Computed values

1. AuZr2HfN (P4/mmm, No. 123): optB86b-vdW unit-cell volume 86.07 Å³, number of formula units Z 1
2. V3TeCl7 (P3m1, No. 156): r²SCAN+U+rVV10 unit cell volume 268.5 Å³, number of atoms in the cell 11, volume per atom 24.41 Å³
3. RhAg2O2F (P-3m1, No. 164): r2SCAN volume of the conventional unit cell (6 atoms) 75.36 Å³
4. GaMnHf (I4mm, No. 107): PET-OMat-S (machine-learned potential) volume of the unit cell (6 atoms) 93.21 Å³, volume per atom 15.54 Å³
5. WNa3O4Br (P4/nmm, No. 129): r2SCAN unit-cell volume 308.9 Å³, number of atoms in the cell 18, volume per atom 17.16 Å³
6. rhombohedral MnNiLa2O6: r²SCAN+U unit cell volume (hexagonal axes) 349.2 Å³, number of atoms in the cell 30
7. Zn3CdSeS3 (Amm2, No. 38): Stillinger-Weber (force field) volume of the unit cell 349.0 Å³, number of formula units Z 2, volume per atom 21.81 Å³
8. Ta14VW (Cmmm): r2SCAN unit cell volume (32 atoms) 565.8 Å³, volume per atom 17.68 Å³